Q: What does r2SCAN+D3(BJ) give for BaHOBr (No. 186)?
A: The lowest q = 0 optical phonon frequency ν_opt (minus sign if imaginary) is 24.52 1/cm, the average high-frequency dielectric constant is 2.869, the long-wavelength index of refraction (isotropic average) is 1.694 and the refractive index difference ne − no is 0.003.

Task: estimate the AM05 result for MgCaO2 (No. 160) (4 GPa).
Answer: lowest q = 0 optical phonon frequency ν_opt (minus sign if imaginary) 104.7 1/cm, average high-frequency dielectric constant 3.265, long-wavelength index of refraction (isotropic average) 1.807 and refractive index difference ne − no -0.046

Q: What does GGA-PBEsol give for CaZnAgIn (No. 216)?
A: The lowest q = 0 optical phonon frequency ν_opt (minus sign if imaginary) is 89.97 1/cm.

Task: estimate the GGA-PBEsol result for BaPt2As (No. 122).
Answer: lowest q = 0 optical phonon frequency ν_opt (minus sign if imaginary) 11.92 1/cm

Q: What does HISS give for CaScCu2Ga2 (No. 164)?
A: The lowest q = 0 optical phonon frequency ν_opt (minus sign if imaginary) is 95.72 1/cm.

Q: What does rVV10 give for stannous oxide (No. 31) (shear strain of +1.5% between the [100] and [010] directions)?
A: The lowest q = 0 optical phonon frequency ν_opt (minus sign if imaginary) is 94.19 1/cm.

Task: estimate the optPBE-vdW result for MnCo2AuN (No. 123).
Answer: lowest q = 0 optical phonon frequency ν_opt (minus sign if imaginary) 130.1 1/cm

Q: What does MACE-MPA-0 (machine-learned potential) give for Ta3Ru4Cu (No. 47) (ε_[001] = +3%, uniaxial)?
A: The lowest q = 0 optical phonon frequency ν_opt (minus sign if imaginary) is 76.79 1/cm.

Q: What does r²SCAN give for WInO4 (Cmmm) (+3% biaxial strain in the (001) plane, other dimensions held)?
A: The lowest q = 0 optical phonon frequency ν_opt (minus sign if imaginary) is 98.85 1/cm.

Task: estimate the GGA-PBEsol result for Sr2CAs2ClBr (Cm) (-1% uniaxial strain along [010]).
Answer: lowest q = 0 optical phonon frequency ν_opt (minus sign if imaginary) 33.68 1/cm

Q: What does GGA-PBEsol give for RbCaSbI6 (No. 149)?
A: The lowest q = 0 optical phonon frequency ν_opt (minus sign if imaginary) is 11.37 1/cm, the average high-frequency dielectric constant is 4.145, the long-wavelength index of refraction (isotropic average) is 2.036 and the refractive index difference ne − no is -0.190.

Q: What does GGA-PBEsol give for 3R-copper(I) aluminate (ε_[0001] = +1%, uniaxial)?
A: The lowest q = 0 optical phonon frequency ν_opt (minus sign if imaginary) is 153.0 1/cm, the κl,avg (300 K) is 60.34 W/m-K, the lattice contribution to the thermal conductivity normal to the c axis at 300 K is 54.90 W/m-K, the κL,c(300 K) is 71.21 W/m-K and the isotopically pure lattice thermal conductivity κ_pure at 300 K, averaged over x, y and z is 61.14 W/m-K.
As measured, unstrained CuAlO2 (delafossite, R-3m) has a thermal conductivity of 3.5 W/(m K) (298 K) and a thermal conductivity of 3.5 W/(m K) (298 K, bulk material).

Q: What does r²SCAN give for rhombohedral perovskite potassium niobium oxide (ε_biax = -2% in the (11-20) plane)?
A: The lowest q = 0 optical phonon frequency ν_opt (minus sign if imaginary) is 54.79 1/cm, the average high-frequency dielectric constant is 5.070 and the long-wavelength index of refraction (isotropic average) is 2.252.
As measured, unstrained KNbO3 (Amm2) has an electronic permittivity of 4.69 and a refractive index of 2.21 (single crystal).

Q: What does r²SCAN give for zinc-blende GaAs (F-43m) (+1.5% shear strain between [110] and [001])?
A: The lowest q = 0 optical phonon frequency ν_opt (minus sign if imaginary) is 264.3 1/cm.

Q: What does r²SCAN give for Cs3Br2I (No. 164)?
A: The lowest q = 0 optical phonon frequency ν_opt (minus sign if imaginary) is 36.40 1/cm.

Q: What does PET-MAD-S 1.6 (machine-learned potential) give for Ba3Mg2Cu2P4 (No. 164)?
A: The lowest q = 0 optical phonon frequency ν_opt (minus sign if imaginary) is 53.19 1/cm.